Simulation summary

compound & symmetry & method & result \\
\hline
orthorhombic Si$_{3}$NbC$_{4}$ & Cmmm & r2SCAN meta-GGA & unit cell volume 147.4 Å³; number of formula units Z 2 \\
cubic YPb$_{3}$ & Pm-3m & PET-MAD-S 1.6 (machine-learned potential) & conventional cell volume 115.2 Å³; number of atoms in the cell 4 \\
rhombohedral Al$_{2}$Se$_{3}$ & R3 & GGA-PBEsol & cell volume V (hexagonal axes) 729.9 Å³; number of formula units Z 6 \\
orthorhombic CoNiCu & Imm2 & GGA-PBEsol & unit cell volume (Z = 2) 64.16 Å³ \\
orthorhombic RuCu$_{3}$Ni$_{5}$ & Imm2 & r2SCAN meta-GGA & conventional cell volume 203.0 Å³; number of atoms in the cell 18 \\
monoclinic Bi$_{2}$Po & P2$_{1}$/m & r²SCAN+rVV10 & cell volume V 234.5 Å³; number of atoms in the cell 6; volume per atom 39.09 Å³ \\
hexagonal BN & P-62c & r²SCAN+D4 & cell volume 257.0 Å³; number of formula units Z 14 \\
tetragonal CuGeO$_{2}$ & P4/nmm & MACE-MPA-0 (machine-learned potential) & unit cell volume (8 atoms) 119.5 Å³ \\
zinc-blende ZnSe & F-43m & HSEsol & unit cell volume 179.0 Å³; number of atoms in the cell 8; volume per atom 22.37 Å³ \\
tetragonal WBe$_{2}$ & I4/mmm & r2SCAN meta-GGA & unit cell volume (6 atoms) 64.62 Å³ \\
cubic NbN & Fm-3m & PW91 & unit cell volume (8 atoms) 86.55 Å³; volume per atom 10.82 Å³ \\
tetragonal ordered GeS$_{0.4}$Se$_{0.6}$ & I4/mmm & r2SCAN meta-GGA & unit-cell volume (20 atoms) 423.5 Å³ \\